{"compound": "tetragonal VMn₂F₆", "space_group": "P4₂/mnm, no. 136", "method": "r²SCAN+U", "heat capacity Cv at 50 K [J/(mol K)]": 36.0, "heat capacity Cv at 100 K [J/(mol K)]": 96.3, "heat capacity Cv at 200 K [J/(mol K)]": 167.4, "heat capacity Cv at 298 K [J/(mol K)]": 194.4, "heat capacity Cv at 600 K [J/(mol K)]": 216.0, "heat capacity Cv at 1000 K [J/(mol K)]": 221.4}
{"compound": "perovskite TiYO₃", "space_group": "Pnma, no. 62", "method": "r²SCAN+U", "heat capacity Cv at 50 K [J/(mol K)]": 11.0, "heat capacity Cv at 100 K [J/(mol K)]": 36.5, "heat capacity Cv at 200 K [J/(mol K)]": 78.0, "heat capacity Cv at 298 K [J/(mol K)]": 98.5, "heat capacity Cv at 600 K [J/(mol K)]": 117.0, "heat capacity Cv at 1000 K [J/(mol K)]": 122.0}
{"compound": "trigonal ordered Ba₀.₅Ca₀.₅Ga₂O₄", "space_group": "P3̄1m, no. 162", "method": "DFT (r2SCAN)", "heat capacity Cv at 50 K [J/(mol K)]": 28.0, "heat capacity Cv at 100 K [J/(mol K)]": 65.8, "heat capacity Cv at 200 K [J/(mol K)]": 110.6, "heat capacity Cv at 298 K [J/(mol K)]": 135.1, "heat capacity Cv at 600 K [J/(mol K)]": 161.7, "heat capacity Cv at 1000 K [J/(mol K)]": 169.4}
{"compound": "hexagonal Ti₅P₃", "space_group": "P6₃/mcm, no. 193", "method": "DFT (r2SCAN)", "heat capacity Cv at 50 K [J/(mol K)]": 20.0, "heat capacity Cv at 100 K [J/(mol K)]": 77.6, "heat capacity Cv at 200 K [J/(mol K)]": 148.0, "heat capacity Cv at 298 K [J/(mol K)]": 172.8, "heat capacity Cv at 600 K [J/(mol K)]": 192.8, "heat capacity Cv at 1000 K [J/(mol K)]": 196.8}
{"compound": "Ag3Hg2In3Te8", "space_group": "P-4", "method": "r²SCAN+rVV10", "heat capacity Cv at 50 K [J/(mol K)]": 221, "heat capacity Cv at 100 K [J/(mol K)]": 330, "heat capacity Cv at 200 K [J/(mol K)]": 379, "heat capacity Cv at 298 K [J/(mol K)]": 390, "heat capacity Cv at 600 K [J/(mol K)]": 397, "heat capacity Cv at 1000 K [J/(mol K)]": 398}
{"compound": "La2Be2GeO7", "space_group": "P-421m", "method": "DFT (r2SCAN)", "heat capacity Cv at 50 K [J/(mol K)]": 28, "heat capacity Cv at 100 K [J/(mol K)]": 82, "heat capacity Cv at 200 K [J/(mol K)]": 163, "heat capacity Cv at 298 K [J/(mol K)]": 212, "heat capacity Cv at 600 K [J/(mol K)]": 270, "heat capacity Cv at 1000 K [J/(mol K)]": 288}
{"compound": "cubic Al₃Fe₂Si", "space_group": "Fd3̄m, no. 227", "method": "DFT (r2SCAN)", "heat capacity Cv at 50 K [J/(mol K)]": 11.4, "heat capacity Cv at 100 K [J/(mol K)]": 55.2, "heat capacity Cv at 200 K [J/(mol K)]": 110.4, "heat capacity Cv at 298 K [J/(mol K)]": 129.6, "heat capacity Cv at 600 K [J/(mol K)]": 144.0, "heat capacity Cv at 1000 K [J/(mol K)]": 147.6}
{"compound": "hexagonal PtBa", "space_group": "P6₃/mmc, no. 194", "method": "DFT (r2SCAN)", "heat capacity Cv at 50 K [J/(mol K)]": 33.0, "heat capacity Cv at 100 K [J/(mol K)]": 44.4, "heat capacity Cv at 200 K [J/(mol K)]": 48.4, "heat capacity Cv at 298 K [J/(mol K)]": 49.2, "heat capacity Cv at 600 K [J/(mol K)]": 49.8, "heat capacity Cv at 1000 K [J/(mol K)]": 49.8}
{"compound": "monoclinic MnCo₂Se₄", "space_group": "C2/m, no. 12", "method": "DFT (r2SCAN)", "heat capacity Cv at 50 K [J/(mol K)]": 44.1, "heat capacity Cv at 100 K [J/(mol K)]": 107.8, "heat capacity Cv at 200 K [J/(mol K)]": 152.6, "heat capacity Cv at 298 K [J/(mol K)]": 163.8, "heat capacity Cv at 600 K [J/(mol K)]": 172.2, "heat capacity Cv at 1000 K [J/(mol K)]": 173.6}
{"compound": "rhombohedral FeZnLa₂O₆", "space_group": "R3̄, no. 148", "method": "r²SCAN+U", "heat capacity Cv at 50 K [J/(mol K)]": 42, "heat capacity Cv at 100 K [J/(mol K)]": 101, "heat capacity Cv at 200 K [J/(mol K)]": 177, "heat capacity Cv at 298 K [J/(mol K)]": 209, "heat capacity Cv at 600 K [J/(mol K)]": 238, "heat capacity Cv at 1000 K [J/(mol K)]": 245}
{"compound": "A-site-ordered spinel Cr₄InCuS₈", "method": "DFT (r2SCAN)", "heat capacity Cv at 50 K [J/(mol K)]": 53, "heat capacity Cv at 100 K [J/(mol K)]": 151, "heat capacity Cv at 200 K [J/(mol K)]": 267, "heat capacity Cv at 298 K [J/(mol K)]": 308, "heat capacity Cv at 600 K [J/(mol K)]": 337, "heat capacity Cv at 1000 K [J/(mol K)]": 344}
{"compound": "monoclinic SnCrO₄", "space_group": "P2₁/c, no. 14", "method": "r²SCAN+U", "heat capacity Cv at 50 K [J/(mol K)]": 9.6, "heat capacity Cv at 100 K [J/(mol K)]": 35.4, "heat capacity Cv at 200 K [J/(mol K)]": 82.2, "heat capacity Cv at 298 K [J/(mol K)]": 109.2, "heat capacity Cv at 600 K [J/(mol K)]": 136.8, "heat capacity Cv at 1000 K [J/(mol K)]": 144.6}
{"compound": "cubic Cs₂B₁₂H₁₂", "space_group": "Fm3̄, no. 202", "method": "DFT (r2SCAN)", "heat capacity Cv at 50 K [J/(mol K)]": 68, "heat capacity Cv at 100 K [J/(mol K)]": 91, "heat capacity Cv at 200 K [J/(mol K)]": 153, "heat capacity Cv at 298 K [J/(mol K)]": 247, "heat capacity Cv at 600 K [J/(mol K)]": 437, "heat capacity Cv at 1000 K [J/(mol K)]": 536}
{"compound": "trigonal BaSnP₂O₈", "space_group": "P3̄, no. 147", "method": "DFT (r2SCAN)", "heat capacity Cv at 50 K [J/(mol K)]": 42, "heat capacity Cv at 100 K [J/(mol K)]": 92, "heat capacity Cv at 200 K [J/(mol K)]": 158, "heat capacity Cv at 298 K [J/(mol K)]": 199, "heat capacity Cv at 600 K [J/(mol K)]": 259, "heat capacity Cv at 1000 K [J/(mol K)]": 283}
{"compound": "monoclinic Ni₂Ba₂ClF₇", "space_group": "P2₁/m, no. 11", "method": "r²SCAN+U", "heat capacity Cv at 50 K [J/(mol K)]": 64, "heat capacity Cv at 100 K [J/(mol K)]": 150, "heat capacity Cv at 200 K [J/(mol K)]": 236, "heat capacity Cv at 298 K [J/(mol K)]": 266, "heat capacity Cv at 600 K [J/(mol K)]": 290, "heat capacity Cv at 1000 K [J/(mol K)]": 296}
{"compound": "orthorhombic Al₅Sb₃Te₃", "space_group": "Pmm2, no. 25", "method": "r²SCAN+rVV10", "heat capacity Cv at 50 K [J/(mol K)]": 96, "heat capacity Cv at 100 K [J/(mol K)]": 161, "heat capacity Cv at 200 K [J/(mol K)]": 229, "heat capacity Cv at 298 K [J/(mol K)]": 251, "heat capacity Cv at 600 K [J/(mol K)]": 268, "heat capacity Cv at 1000 K [J/(mol K)]": 272}